Computed values

1. orthorhombic calcium titanium oxide (Pnma): r²SCAN electron-phonon coupling λ with 0.05 electrons per atom in r2SCAN 0.164, logarithmic mean energy of the phonons that couple with 0.05 electrons per atom in r2SCAN 39.7 meV, superconducting temperature by anisotropic theory with 0.05 electrons per atom in r2SCAN 0.0 K, superconducting temperature with 0.05 electrons per atom in r2SCAN 0.0 K